Computed values

According to r2SCAN meta-GGA, orthorhombic MgNaKH4 (Cmcm, no. 63) has a per-atom electron population of the occupied K(3p) states of 6.0, a band center ε_3p − E_VBM of occupied K states of -12.62 eV, a per-atom electron population of the occupied H(1s) states of 1.6 and a band center ε_1s − E_VBM of occupied H states of -1.44 eV. According to r2SCAN meta-GGA, orthorhombic Ga5Au3Y2 (Cmc21, no. 36) has a per-atom electron population of the occupied Y(4d) states of 2.2, an occupied Y 4d band centre relative to EF of -2.84 eV, a per-atom electron population of the occupied Au(5d) states of 9.5, an occupied Au 5d band centre relative to EF of -5.57 eV, a per-atom electron population of the occupied Ga(4s) states of 1.2 and an occupied Ga 4s band centre relative to EF of -6.63 eV. According to r2SCAN meta-GGA, ZrTi2N4 (Cmcm) has a per-atom electron population of the occupied Zr(4d) states of 2.0, an occupied Zr 4d band centre relative to EF of -3.60 eV, a per-atom electron population of the occupied Ti(3d) states of 2.2, an occupied Ti 3d band centre relative to EF of -3.55 eV, a per-atom electron population of the occupied N(2p) states of 4.1 and an occupied N 2p band centre relative to EF of -3.21 eV. According to r2SCAN meta-GGA, monoclinic Fe3MnP4 (Pm, no. 6) has a per-atom electron population of the occupied Mn(3d) states of 6.0, an occupied Mn 3d band centre relative to EF of -2.56 eV, a per-atom electron population of the occupied Fe(3d) states of 7.0, an occupied Fe 3d band centre relative to EF of -2.41 eV, a per-atom electron population of the occupied P(3p) states of 3.6 and an occupied P 3p band centre relative to EF of -5.11 eV. At the r2SCAN+rVV10 level, Al2SbTe4 (P4/nnc) shows a per-atom electron population of the occupied Al(3p) states of 1.8, a per-atom electron population of the occupied Sb(5s) states of 1.9, a band center ε_5s − E_VBM of occupied Sb states of -8.48 eV, a per-atom electron population of the occupied Sb(5p) states of 2.8, a band center ε_5p − E_VBM of occupied Sb states of -2.90 eV and a per-atom electron population of the occupied Te(5s) states of 1.7. At the r2SCAN+rVV10 level, monoclinic Pm2CeK3Se6 (C2/m, no. 12) shows a per-atom electron population of the occupied Se(4p) states of 4.9 and a band center ε_4p − E_VBM of occupied Se states of -2.73 eV. According to r2SCAN meta-GGA, tetragonal RuCoLaSi2 (I-4m2, no. 119) has a per-atom electron population of the occupied Ru(4d) states of 7.5, an occupied Ru 4d band centre relative to EF of -2.84 eV, a per-atom electron population of the occupied Si(3p) states of 2.8 and an occupied Si 3p band centre relative to EF of -3.41 eV. According to r2SCAN+rVV10, AuRhTe4 (P2/m) has a per-atom electron population of the occupied Au(5d) states of 9.5, an occupied Au 5d band centre relative to EF of -5.20 eV, a per-atom electron population of the occupied Rh(4d) states of 8.3, an occupied Rh 4d band centre relative to EF of -3.06 eV, a per-atom electron population of the occupied Te(5s) states of 1.9 and an occupied Te 5s band centre relative to EF of -11.85 eV. According to r2SCAN+U+rVV10, monoclinic CrMn5O12 (C2/m, no. 12) has a per-atom electron population of the occupied Mn(3d) states of 4.8, a band center ε_3d − E_VBM of occupied Mn states of -4.18 eV, a per-atom electron population of the occupied Cr(3d) states of 3.9, a band center ε_3d − E_VBM of occupied Cr states of -3.07 eV, a per-atom electron population of the occupied O(2p) states of 4.8 and a band center ε_2p − E_VBM of occupied O states of -3.20 eV. According to r2SCAN meta-GGA, cubic SnPtNi2 (Fm-3m, no. 225) has a per-atom electron population of the occupied Ni(3d) states of 9.0, an occupied Ni 3d band centre relative to EF of -1.63 eV, a per-atom electron population of the occupied Pt(5d) states of 9.1, an occupied Pt 5d band centre relative to EF of -3.44 eV, a per-atom electron population of the occupied Sn(5s) states of 1.4 and an occupied Sn 5s band centre relative to EF of -8.74 eV. At the r2SCAN meta-GGA level, orthorhombic Ga6Ir5Co (Cmmm, no. 65) shows a per-atom electron population of the occupied Ga(4p) states of 2.2 and an occupied Ga 4p band centre relative to EF of -5.33 eV. At the r2SCAN+U level, orthorhombic CoTe2O5 (Pbcn, no. 60) shows a per-atom electron population of the occupied O(2p) states of 5.1 and a band center ε_2p − E_VBM of occupied O states of -3.73 eV.